crystal; symmetry; method; result
InSTeY; #166; rev-vdW-DF2; "volume of the conventional unit cell (hexagonal axes) 712.2 Å³; number of formula units Z 6"
Mg2Na4SSe3; #42; MACE-MPA-0 (machine-learned potential); "volume of the conventional unit cell 1124 Å³; number of atoms in the cell 40"
L12-ordered CoNi3; -; r2SCAN meta-GGA; "volume of the conventional unit cell 42.60 Å³; number of formula units Z 1; volume per atom 10.65 Å³"
MoTi3Zn2; #65; AM05; volume of the conventional unit cell (12 atoms) 181.3 Å³
F6PdSr; #148; PET-MAD-S 1.6+D3(BJ) (machine-learned potential); volume of the conventional unit cell (hexagonal axes, Z = 3) 353.8 Å³
chalcopyrite As2MgSi; #122; PET-OMAD-S (machine-learned potential); volume of the conventional unit cell (Z = 4) 374.0 Å³
BaPbZr2O6; Pmm2; DFT (PBEsol); "volume of the conventional unit cell 145.8 Å³; number of formula units Z 1; volume per atom 14.58 Å³"
Hf4S5Se5Ti; #156; SevenNet-0+D3(BJ) (machine-learned potential); "volume of the conventional unit cell 329.3 Å³; number of formula units Z 1; volume per atom 21.95 Å³"
Eu3Ge2Si3; #190; PBE+U; volume of the conventional unit cell (16 atoms) 403.0 Å³
CuIn4Ni; #123; OFR2; "volume of the conventional unit cell 118.4 Å³; number of formula units Z 1"
Mg2Au5Ga; Pbam; r2SCAN meta-GGA; "volume of the conventional unit cell 273.3 Å³; number of formula units Z 2; volume per atom 17.08 Å³"
AlCTaZr; #164; r2SCAN meta-GGA; "volume of the conventional unit cell 125.8 Å³; number of atoms in the cell 8"
HfSi; #65; DFT-LDA; "volume of the conventional unit cell (4 atoms) 66.31 Å³; volume per atom 16.58 Å³"
C2NRe9; #189; DFT (PBEsol); "volume of the conventional unit cell 146.1 Å³; number of atoms in the cell 12; volume per atom 12.17 Å³"
S2ScY; #166; r2SCAN meta-GGA; "volume of the conventional unit cell (hexagonal axes) 232.4 Å³; number of formula units Z 3"
Nb2NiRu; #123; DFT (PBEsol); volume of the conventional unit cell (4 atoms) 58.40 Å³
Al5Cu; #47; EAM (force field); "volume of the conventional unit cell 87.65 Å³; number of formula units Z 1"
AlCa3; #187; HSE06 hybrid DFT; "volume of the conventional unit cell 146.0 Å³; number of atoms in the cell 4; volume per atom 36.50 Å³"
Ni3Si4Zr2; #164; r2SCAN meta-GGA; volume of the conventional unit cell (Z = 1) 138.6 Å³
As3Ba2Be2Sb; #44; DFT (PBE); "volume of the conventional unit cell 390.4 Å³; number of atoms in the cell 16; volume per atom 24.40 Å³"
AlIn2Sb3; #119; DFT (PBEsol); volume of the conventional unit cell (12 atoms) 392.8 Å³
fcc Rh; -; PET-OMAD-S (machine-learned potential); volume of the conventional unit cell (4 atoms) 53.91 Å³
GeIrLaN; #129; PET-OMat-S (machine-learned potential); volume of the conventional unit cell (8 atoms) 142.1 Å³
BaGeSnZn2; #44; mBEEF; "volume of the conventional unit cell 240.9 Å³; number of formula units Z 2"